compound  symmetry  system  method  remark  result
Zr5Fe4Pd  P4/mmm, no. 123  -  r2SCAN  -  energy above hull 103 meV/atom; cohesive energy 5.28 eV/atom; states at Fermi level 0.78 per eV per atom; unenhanced Sommerfeld coefficient 18.3 mJ/(mol K²); density 7.65 g/cm³
TiMnFeSb  F-43m, no. 216  -  r2SCAN  -  energy above hull 170 meV/atom; cohesive energy 3.91 eV/atom; states at Fermi level 0.88 per eV per atom; unenhanced Sommerfeld coefficient 8.28 mJ/(mol K²); density 7.62 g/cm³; formation energy with spin-orbit coupling -0.130 eV/atom
CdSnSb2  I-42d, no. 122  -  r²SCAN+rVV10  -  vibrational entropy (50 K) 36.8 J/(mol K); vibrational entropy (100 K) 80.8 J/(mol K); vibrational entropy (200 K) 140.8 J/(mol K); vibrational entropy (298 K) 178.8 J/(mol K); vibrational entropy (600 K) 247.6 J/(mol K); vibrational entropy (1000 K) 298.4 J/(mol K)
ScGaSi  C2/m, no. 12  -  r2SCAN  -  energy above hull 47 meV/atom; cohesive energy 4.41 eV/atom; states at Fermi level 0.28 per eV per atom; unenhanced Sommerfeld coefficient 1.95 mJ/(mol K²); density 4.67 g/cm³
Mg2FeRuP2  Ibam  -  r2SCAN  -  energy above hull 119 meV/atom; cohesive energy 4.05 eV/atom; states at Fermi level 0.50 per eV per atom; unenhanced Sommerfeld coefficient 7.02 mJ/(mol K²); density 4.98 g/cm³
SiAsSe  Pnna  -  r²SCAN+rVV10  -  isochoric heat capacity (50 K) 20.7 J/(mol K); isochoric heat capacity (100 K) 39.3 J/(mol K); isochoric heat capacity (200 K) 58.8 J/(mol K); isochoric heat capacity (298 K) 66.3 J/(mol K); isochoric heat capacity (600 K) 72.6 J/(mol K); isochoric heat capacity (1000 K) 74.1 J/(mol K)
TiAl3N4  Pm-3m  on the lattice of Al3InN4  PBEsol+DMFT  -  electronic heat capacity coefficient γ 5.784 mJ/(mol K²)
CuMn14Se14At  I-4, no. 82  element: At  harmonic phonons (r²SCAN, with PBEsol+U's Born charges)  -  ratio of the lowest phonon gap's upper edge to its lower (1 if there is no gap) by r2SCAN 1.06; zero-point energy by r2SCAN 26.9 meV per atom; vibrational entropy at 298 K by r2SCAN 1170 J/(mol K); harmonic heat capacity at 298 K by r2SCAN 711 J/(mol K); mean frequency of At's vibrations by r2SCAN 62 cm⁻¹; mean force constant of At by r2SCAN 62 N/m
Ti2Mg3Al3  Pmmm, no. 47  -  PBEsol+DMFT  -  electronic heat capacity coefficient γ 12.512 mJ/(mol K²)
KNaTe  Pnma, no. 62  -  r²SCAN+rVV10  -  isochoric heat capacity (50 K) 36.9 J/(mol K); isochoric heat capacity (100 K) 60.0 J/(mol K); isochoric heat capacity (200 K) 70.5 J/(mol K); isochoric heat capacity (298 K) 72.9 J/(mol K); isochoric heat capacity (600 K) 74.4 J/(mol K); isochoric heat capacity (1000 K) 74.7 J/(mol K)
FeCoSc glass (atomic ratio Fe:Co:Sc = 69:16:15)  -  -  r2SCAN  a learned potential made the glass; some cells are partly ordered  vibrational entropy at 300 K 3.61 k_B per atom; zero-point energy 35.8 meV/atom
Ti3In2  R-3m  (0001) surface, 9.8 Å film  PBEsol+DMFT  -  electronic heat capacity coefficient γ 11.730 mJ/(mol K²)
ZrNbMn2  Fm-3m, no. 225  (110) facet, 4.4 Å slab  PBEsol+DMFT  -  electronic heat capacity coefficient γ 71.04 mJ/(mol K²)
ordered Ta0.5Nb0.5P  Pmm2, no. 25  -0.75% (010) biaxial strain  PBEsol+DMFT  -  electronic heat capacity coefficient γ 0.222 mJ/(mol K²)
Y2CoGaC  P4/mmm, no. 123  -  r2SCAN  -  energy above hull 60 meV/atom; cohesive energy 5.15 eV/atom; states at Fermi level 0.51 per eV per atom; unenhanced Sommerfeld coefficient 6.05 mJ/(mol K²); density 5.77 g/cm³
V5W2Cr  I4/mmm  -  r2SCAN  -  energy above hull 44 meV/atom; cohesive energy 5.35 eV/atom; states at Fermi level 1.07 per eV per atom; unenhanced Sommerfeld coefficient 20.16 mJ/(mol K²); density 10.19 g/cm³; formation energy with spin-orbit coupling 0.004 eV/atom
ordered Ta2.5Nb0.5C2  P4/m, no. 83  -  PBEsol+DMFT  -  electronic heat capacity coefficient γ 5.470 mJ/(mol K²)
MgCrPt6  P4/mmm, no. 123  -  r2SCAN  -  energy above hull 0.0 meV/atom; cohesive energy 5.39 eV/atom; states at Fermi level 1.15 per eV per atom; unenhanced Sommerfeld coefficient 21.76 mJ/(mol K²); density 17.28 g/cm³; formation energy with spin-orbit coupling -0.463 eV/atom
Sr2IrO3  Immm  -  r2SCAN  -  energy above hull 97 meV/atom; cohesive energy 5.40 eV/atom; states at Fermi level 0.25 per eV per atom; unenhanced Sommerfeld coefficient 3.48 mJ/(mol K²); density 7.59 g/cm³; formation energy with spin-orbit coupling -2.196 eV/atom
Nb6Co5Cu  Immm  -  PBEsol+DMFT  -  electronic heat capacity coefficient γ 104.21 mJ/(mol K²)
YOsGeSi  P2_1/m, no. 11  -  r2SCAN  -  energy above hull 0.0 meV/atom; cohesive energy 5.97 eV/atom; states at Fermi level 0.31 per eV per atom; unenhanced Sommerfeld coefficient 2.92 mJ/(mol K²); density 8.51 g/cm³; formation energy with spin-orbit coupling -0.760 eV/atom
D022-TiGa3  I4/mmm  -  r²SCAN, harmonic, at constant volume  -  harmonic heat capacity at 298 K by r2SCAN 93.6 J/(mol K)
YZrZn2  P4/mmm, no. 123  -  r2SCAN  -  energy above hull 31 meV/atom; cohesive energy 3.51 eV/atom; states at Fermi level 0.66 per eV per atom; unenhanced Sommerfeld coefficient 6.20 mJ/(mol K²); density 6.35 g/cm³
BaSr2Au2  P4/mbm, no. 127  -  r2SCAN  -  energy above hull 48 meV/atom; cohesive energy 3.13 eV/atom; states at Fermi level 0.61 per eV per atom; unenhanced Sommerfeld coefficient 7.15 mJ/(mol K²); density 6.98 g/cm³; formation energy with spin-orbit coupling -0.636 eV/atom
MgZnGeO4  P4122  -  r2SCAN  -  isochoric heat capacity (50 K) 11.2 J/(mol K); isochoric heat capacity (100 K) 43.4 J/(mol K); isochoric heat capacity (200 K) 98.7 J/(mol K); isochoric heat capacity (298 K) 128.8 J/(mol K); isochoric heat capacity (600 K) 160.3 J/(mol K); isochoric heat capacity (1000 K) 169.4 J/(mol K)
Ti2Ni9Cu  P4/mmm, no. 123  -  r2SCAN  -  energy above hull 29 meV/atom; cohesive energy 4.88 eV/atom; states at Fermi level 0.63 per eV per atom; unenhanced Sommerfeld coefficient 17.8 mJ/(mol K²); density 8.52 g/cm³
La4Rh3Si  Pmm2, no. 25  -  r2SCAN  -  energy above hull 58 meV/atom; cohesive energy 5.37 eV/atom; states at Fermi level 0.56 per eV per atom; unenhanced Sommerfeld coefficient 10.56 mJ/(mol K²); density 7.59 g/cm³
amorphous Sb27Ge7Te66  -  -  r²SCAN+rVV10  a learned potential made the glass  vibrational entropy at 300 K 6.04 k_B per atom; zero-point energy 17.2 meV/atom
K2Hg3IrO6  C2/m, no. 12  -  r2SCAN  -  energy above hull 71 meV/atom; cohesive energy 3.10 eV/atom; states at Fermi level 0.09 per eV per atom; unenhanced Sommerfeld coefficient 2.4 mJ/(mol K²); density 8.51 g/cm³; formation energy with spin-orbit coupling -0.826 eV/atom
LaPd4CuIn2  R-3m, no. 166  -  r2SCAN  -  energy above hull 74 meV/atom; cohesive energy 4.22 eV/atom; states at Fermi level 0.46 per eV per atom; unenhanced Sommerfeld coefficient 8.80 mJ/(mol K²); density 9.38 g/cm³
Cr(SO4)F  P-1, no. 2  -  r²SCAN+U  -  isochoric heat capacity (50 K) 13.3 J/(mol K); isochoric heat capacity (100 K) 42.0 J/(mol K); isochoric heat capacity (200 K) 86.1 J/(mol K); isochoric heat capacity (298 K) 113.4 J/(mol K); isochoric heat capacity (600 K) 150.5 J/(mol K); isochoric heat capacity (1000 K) 164.5 J/(mol K)
YPu3N4  Cmmm, no. 65  -  r2SCAN  -  energy above hull 0.0 meV/atom; cohesive energy 5.80 eV/atom; states at Fermi level 0.45 per eV per atom; unenhanced Sommerfeld coefficient 8.56 mJ/(mol K²); density 12.04 g/cm³; formation energy with spin-orbit coupling -1.693 eV/atom